DFT results

Compound  Symmetry  Case  Functional  Remark  Result
CaIn2PbBr6  No. 146  uniaxial strain ε = -3% along [0001]  PBEsol  without LO-TO splitting  highest zone-center phonon 182 cm-1
HfPtS3Se  No. 8  -  rVV10  -  formation energy -0.93 eV/atom
IrPSe  No. 61  -  HSE06  -  calculated band gap 2.33 eV
LaY3V4O16  C222  at 600 K  r2SCAN  -  median free path (heat carriers) 13 nm; median speed (heat carriers) 3.4 km/s; median lifetime (heat carriers) 3.3 ps
ordered Mg0.5Zn0.5SnAs2  No. 82  magnesium-on-zinc antisite, growth conditions most conducive to defect formation  r²SCAN+rVV10 with HSE06 band edges  -  formation energy with Fermi level at valence band top (charge 0) -0.05 eV
LaFAt2  R3m  sheet, 4 layers  HSE06+D3  -  cleavage energy 0.17 J/m2
AsPO5  No. 19  electrons  HSE06 + spin-orbit coupling  -  Seebeck coefficient at 600 K (doping 1e+18 per cm³) -494 μV/K; Seebeck coefficient at 600 K (doping 1e+19 per cm³) -299 μV/K; Seebeck coefficient at 600 K (doping 1e+20 per cm³) -125 μV/K
Rh3CuH  No. 164  -  r2SCAN  -  bulk modulus 230 GPa
W2Ga2Al7  No. 12  -  r2SCAN  -  colour CIELAB (L*) 76; colour CIELAB (a*) -2; colour CIELAB (b*) -1; colour CIELAB (C*) 2
Pb3As2  R-3m  -  r2SCAN  -  density 8.68 g/cm³; energy above competing phases -25 meV/atom; cohesive energy 2.94 eV/atom; states at Fermi level 0.15 per eV per atom
SrCuTeF  No. 129  (1 0 2)-oriented surface, CuF termination above Te  r2SCAN  -  outer atoms move out from slab middle (Cu) -0.72 Å; outer atoms move out from slab middle (F) -0.11 Å
MnCo2Sn  No. 225  shear strain of +2.25% between the [110] and [001] directions  HSE06  doubtful  lowest optical phonon at the zone centre (negative if imaginary) 147.7 cm⁻¹